{"compound": "HfS3(001) on top of CuBS2(101)", "method": "r2SCAN+rVV10", "ideal work of separation (W_sep) [J m-2]": 0.534, "minimum atom–atom distance between film and substrate [Å]": 2.24, "interfacial dipole [eV]": -0.239}
{"compound": "Cu(100) on top of tetragonal YSi2(001)", "method": "r2SCAN+rVV10", "ideal work of separation (W_sep) [J m-2]": 2.73, "minimum atom–atom distance between film and substrate [Å]": 2.22, "Φ(Cu) − Φ(YSi2) [eV]": 0.0445}
{"compound": "film of Tl(0001) on TiB(101) (FeB structure)", "method": "r2SCAN+rVV10", "separation work [J m-2]": 1.65, "work of adhesion (capped at twice the metal surface energy) [J m-2]": 0.94, "contact angle θ [°]": 0, "interfacial spacing d [Å]": 2.01}
{"compound": "F-43m InP(110) on Im-3 IrAs3(110)", "method": "r2SCAN+rVV10", "ideal work of separation (W_sep) [J m-2]": 1.64, "minimum atom–atom distance between film and substrate [Å]": 2.33, "interfacial dipole [eV]": 0.15}
{"compound": "I4/mmm SnF4(001) on I4/mmm Bi2O2Se(103)", "method": "r2SCAN+rVV10", "ideal work of separation (W_sep) [J m-2]": 0.369, "minimum atom–atom distance between film and substrate [Å]": 2.69, "interfacial dipole [eV]": 1.85}
{"compound": "InGaN2(010) [wurtzite (10-10)] on top of MgPSe3(0001)", "method": "r2SCAN+rVV10", "ideal work of separation (W_sep) [J m-2]": 0.49, "minimum atom–atom distance between film and substrate [Å]": 2.87, "interfacial dipole [eV]": 0.20}
{"compound": "Sr3SnO(110) on top of TaN(11-20) (P-6m2)", "method": "r2SCAN+rVV10", "ideal work of separation (W_sep) [J m-2]": 1.68, "minimum atom–atom distance between film and substrate [Å]": 2.45, "Φ(Sr3SnO) − Φ(TaN) [eV]": -2.79}
{"compound": "Pm-3m Ti3AlN(111) on Fm-3m Au(111)", "method": "r2SCAN+rVV10", "ideal work of separation (W_sep) [J m-2]": 4.12, "minimum atom–atom distance between film and substrate [Å]": 2.69, "Φ(Ti3AlN) − Φ(Au) [eV]": -0.530}